Co5Al3 [Cmmm]
functional: r2SCAN, with independent particles
imaginary part of the film's refractive index at 193 nm: 1.91
index of refraction of the film at 193 nm: 2.04
absorber thickness for OD = 3 at λ = 193 nm: 55 nm

TiZnAl2 [No. 123]
functional: r2SCAN+rVV10, with independent particles
imaginary part of the film's refractive index at 193 nm: 3.27
index of refraction of the film at 193 nm: 1.10
absorber thickness for OD = 3 at λ = 193 nm: 33 nm